Simulation summary

## KGaCl4 [Pnna]
DFT (r2SCAN) results
magnetic moment: 0.00 μ_B/atom

## Ag2CuAsS4 [I-4]
DFT (r2SCAN) results
magnetic moment: 0.00 μ_B/atom